Calculations on alpha-titanium (No. 194) (pressure: 4.5 GPa) with optB88-vdW (remark: doubtful) yield a Fermi velocity averaged over the Fermi surface of 2.595 10⁵ m/s.

With DFT (LDA), we obtain for fcc calcium (No. 225) (pressure: 1.5 GPa) a Fermi velocity averaged over the Fermi surface of 2.881 10⁵ m/s.